- Ti2V2C3 (I4/mmm): DFT-r2SCAN volume of the unit cell (14 atoms) 149.3 Å³
- As2B2GaN (P3m1, trigonal): MS0 unit cell volume 78.65 Å³, number of atoms in the cell 6
- AgCuSSe2Si (P2_1, monoclinic): DFT-HSE06 unit-cell volume 259.6 Å³, number of formula units Z 2
- Si8TaTi2V (C222, orthorhombic): rev-vdW-DF2 unit cell volume 332.8 Å³, number of formula units Z 2, volume per atom 13.87 Å³
- FeHf2InO6 (P2_1/c, monoclinic): r2SCAN+U unit cell volume (Z = 4) 546.4 Å³
- NiPb2Sr (Cmcm, orthorhombic): vdW-DF-cx cell volume V 417.3 Å³, number of formula units Z 4, volume per atom 26.08 Å³
- AgTlSe2 (C2/m): GAM (remark: doubtful: this method may have relaxed the cell to another structure than the given one) unit cell volume (8 atoms) 219.0 Å³, volume per atom 27.37 Å³
- CNa (Immm, orthorhombic): PBE+D3(BJ) cell volume V 139.5 Å³, number of formula units Z 4, volume per atom 17.43 Å³
- Lu4S4Te3 (C2/m, monoclinic): DFT-HSE06 cell volume 581.0 Å³, number of formula units Z 2, volume per atom 26.41 Å³
- CGeSi8Sn6 (Cm, monoclinic): DFT-r2SCAN unit cell volume 766.8 Å³, number of formula units Z 2, volume per atom 23.96 Å³
- HfPtS2Se2 (Pm, monoclinic): r2SCAN+rVV10 volume of the unit cell 131.7 Å³, number of formula units Z 1
- Au5Ge (P-1): HSE12 unit-cell volume (6 atoms) 106.0 Å³
- CdMg2Zn2S2Te3 (Cm): r2SCAN+rVV10 unit cell volume 542.8 Å³, number of formula units Z 2
- CGeTa2 (P6_3/mmc, hexagonal): revTPSS unit cell volume (8 atoms) 111.1 Å³, volume per atom 13.89 Å³
- α-quartz GeO2 (P3_121, trigonal): DFT-r2SCAN unit cell volume 122.3 Å³, number of atoms in the cell 9, volume per atom 13.59 Å³
- K2O2Pt (Immm, orthorhombic): DFT-r2SCAN unit cell volume 164.0 Å³, number of atoms in the cell 10
- ClF6Rb (R-3m, rhombohedral): SevenNet-0 (machine-learned potential) (remark: doubtful: it relaxed to a cell whose proportions differ from the given one's by over 8%) unit cell volume (hexagonal axes, 24 atoms) 444.3 Å³
- AlCuSe4Zn2 (I-42m, tetragonal): DFT-HSE06 volume of the conventional unit cell 360.8 Å³, number of atoms in the cell 16
- Al2GaSr2 (C2/m, monoclinic): DFT-r2SCAN cell volume 583.2 Å³, number of atoms in the cell 20
- 1T-S2Sn: MACE-MPA-0+D3(BJ) (machine-learned potential) unit-cell volume (3 atoms) 66.60 Å³
- O3Se3W2 (Cmm2, orthorhombic): PBE+D3(BJ) cell volume V 406.5 Å³, number of atoms in the cell 16
- Ti2MoC2 (Cm): DFT-PBEsol volume of the conventional unit cell (Z = 2) 113.9 Å³
- Br4MgZn (I4_1cd, tetragonal): DFT-r2SCAN cell volume 3130 Å³, number of formula units Z 16
- AgAuGa4 (P4/mmm): DFT-r2SCAN unit cell volume 114.7 Å³, number of formula units Z 1